Crystal; Space group; Method; Result
monoclinic Al7Ga3; C2/m, No. 12; r2SCAN meta-GGA; "unit-cell volume 324.6 Å³; number of formula units Z 2"
monoclinic MnOsSi2; P21, No. 4; DFT (PBEsol); "unit-cell volume 98.12 Å³; number of atoms in the cell 8"